crystal, space group, system, functional, paramagnet's largest lasting local moment along one axis by DMFT [μB], largest instantaneous local moment along one axis by DMFT [μB]
FeTiO₃, P1̄, "double counting: following, bands: pbesol, kelvin: 600", "PBEsol+DMFT at 600 K, paramagnetic", 3.80, 3.86